First-principles data

Crystal  Symmetry  Case  Theory  Result
orthorhombic Ti$_2$PbO$_5$(100)  Pmmn  5.6 Å thick  HSE06  calculated band gap 4.07 eV
orthorhombic Sr$_2$GeO$_4$ (strontium orthogermanate)  Ama2  (010) biaxial strain, ε = -3%  PBEsol  atomic volume 15.1 Å³/atom